DFT results

At the MS-PBEl level, orthorhombic lanthanum tantalate (remark: doubtful: it includes the strain energy of another functional's geometry) shows a total energy with respect to the Pbca structure of -10.89 meV per atom.